Computed values

PET-OMat-S (machine-learned potential) gives DyZr2N3 (P-3m1) a cell volume (6 atoms) of 77.09 Å³. DFT-r2SCAN gives K2Na2VMo3O12 (Cc) a cell volume of 1191 Å³ and a number of atoms in the cell of 80. DFT-r2SCAN predicts that Ba3MgO4 (P4/nmm) has a cell volume of 582.7 Å³ and a number of formula units Z of 4. SCAN gives Al4AsSb3 (Amm2) a cell volume of 442.6 Å³ and a number of formula units Z of 2. r2SCAN+rVV10 predicts that lead dioxide (PbO₂) (Fm-3m) has a cell volume (Z = 4) of 148.9 Å³. MACE-MPA-0 (machine-learned potential) predicts that Sc₂Al (P6₃/mmc) has a cell volume of 127.5 Å³ and a number of formula units Z of 2. r2SCAN+rVV10 gives silver orthoborate (Ag₃BO₃) (R-3c) a cell volume (hexagonal axes) of 1112 Å³ and a number of atoms in the cell of 84. DFT-PBEsol gives BaAl₂S₂Se₂ (Cccm) a cell volume (28 atoms) of 745.9 Å³. DFT-PBEsol predicts that Nb₂GeS (Imm2) has a cell volume (Z = 2) of 129.1 Å³ and a volume per atom of 16.14 Å³. DFT-r2SCAN predicts that Nb₃Se₃S (P6₃/m) has a cell volume (14 atoms) of 293.0 Å³. r2SCAN0 predicts that SiO2 (C2/m) has a cell volume (18 atoms) of 143.6 Å³. DFT-r2SCAN gives Co₂InAg₃Al₄ (Amm2) a cell volume (Z = 2) of 301.2 Å³. DFT-PBE gives zircon-type ZrSiO₄ a cell volume of 268.8 Å³, a number of formula units Z of 4 and a volume per atom of 11.20 Å³. DFT-r2SCAN gives Ni₃Bi₄ (C2/m) a cell volume (14 atoms) of 301.4 Å³. r2SCAN+D3(BJ) predicts that In₂Ga₄TeS₃Se₂ (Cm) has a cell volume (24 atoms) of 616.9 Å³ and a volume per atom of 25.70 Å³. MACE-MPA-0 (machine-learned potential) gives CaCdZnSi₂ (I-4m2) a cell volume (Z = 2) of 200.5 Å³.